r2SCAN with HSE06 band edges run on Ca3B2N4 (Pnnm), Be on B's site, site 8h at 0.24 0.0 0.26 (remark: further charges may be stable) finished: zero phonon line (electron capture at charge 0) = 2.57 eV, relaxation energy (electron capture at charge 0) = 0.70 eV, mean phonon energy (electron capture at charge 0) = 62 meV, lower bound on the Huang Rhys factor (electron capture at charge 0) = 11.3, classical barrier to nonradiative capture (electron capture at charge 0) = 1.23 eV, emission peak if radiative (electron capture at charge 0) = 1.86 eV
SevenNet-0+D3(BJ) (machine-learned potential) run on Mg2Si (Fm-3m), -2% biaxial strain in the (111) plane finished: lowest optical phonon at the zone centre (negative if imaginary) = 230.4 cm⁻¹